Task: estimate the r2SCAN result for Ag$_{2}$MgGeO$_{4}$ [I$\bar{4}$, #82] (remark: signs depend on the cell's orientation).
Answer: electronic contribution to the Pockels coefficient r$_{63}$ 6.41 pm/V, electronic contribution to the Pockels coefficient r$_{41}$ 6.72 pm/V, electronic contribution to the Pockels coefficient r$_{13}$ -0.18 pm/V and electronic contribution to the Pockels coefficient r$_{51}$ -0.18 pm/V

Q: What does r2SCAN give for tetragonal Mg$_{2}$TiO$_{4}$ (remark: signs depend on the cell's orientation)?
A: The electronic contribution to the Pockels coefficient r$_{41}$ is 0.00 pm/V.